Simulation summary

With hybrid DFT (HSE06), we obtain for Ba_Zn in trigonal BaZnO2 (P3121) a (+1/+2) CTL above the VBM of 0.13 eV, a (+1/+2) CTL below the CBM of 3.81 eV, a (0/+1) CTL above the VBM of 0.59 eV and a (0/+1) CTL below the CBM of 3.35 eV.
Calculations on tetragonal Co4PdGa5 (P4/mmm) with DFT (r2SCAN) yield a formation energy of -0.25 eV per atom.
Calculations on orthorhombic Na2Eu(CO3)F3 (Pbca) with DFT (r2SCAN) yield a computed E_gap of 0.63 eV.
Calculations on monoclinic CuNiF4 (P21/c) with r2SCAN+U yield a modulus of rigidity (G) of 39.3 GPa, a Young's modulus of 106 GPa, a Poisson's ratio of 0.35, a D_calc of 4.90 g/cm³, a bulk modulus of elasticity of 112 GPa and an A^U of 2.0.
With HSEsol, we obtain for Pb4CuSe4Cl (P3m1) a formation energy of -0.61 eV per atom.
Calculations on cubic LiIr4Al3 (Im-3m) with DFT (r2SCAN) yield a root mean square Fermi velocity of 9.31 10⁵ m/s, an ω_p,a of 6.73 eV, a b-axis plasma frequency of 6.73 eV and a c-axis plasma energy ħω_p of 6.73 eV.
Calculations on Pd7Cu2 (C2/m) with DFT (r2SCAN) yield an electron occupation of the 4d subshell per palladium atom of 9.3, an occupied Pd 4d band center relative to the Fermi level of -2.56 eV, an electron occupation of the 3d subshell per copper atom of 9.8 and an occupied Cu 3d band center relative to the Fermi level of -2.00 eV.
Calculations on triclinic C18H30N4O8S2 (P-1) with r2SCAN+rVV10 yield an average Bader charge of C of 0.48 e, an average Bader charge of H of 0.14 e, an average Bader charge of O of -1.26 e, an average Bader charge of N of -1.33 e and an average Bader charge of S of 1.27 e.